When AgIr3 (#221) is calculated with PBE, the cell volume (4 atoms) is 60.48 Å³ and the volume per atom is 15.12 Å³.

When MoReS4 (#187) is calculated with rVV10, the volume of the unit cell (6 atoms) is 111.0 Å³.

We ran r²SCAN on omeiite (OsAs2) and found that its unit cell volume (Z = 2) is 102.4 Å³.

When SrZnIn (#12) is calculated with PBEsol, the unit-cell volume (Z = 4) is 308.0 Å³.

We ran r²SCAN on B3N2P (Imm2) and found that its unit-cell volume (12 atoms) is 92.69 Å³.

We ran r²SCAN on Sc6Ir2Ga (#71) and found that its cell volume V (Z = 4) is 743.0 Å³.

We ran r²SCAN on CaVF5 (#15) and found that its volume of the unit cell is 405.2 Å³, its number of formula units Z is 4 and its volume per atom is 14.47 Å³.

We ran r²SCAN+rVV10 on CaSnP (P4/nmm) and found that its unit cell volume (6 atoms) is 152.1 Å³ and its volume per atom is 25.35 Å³.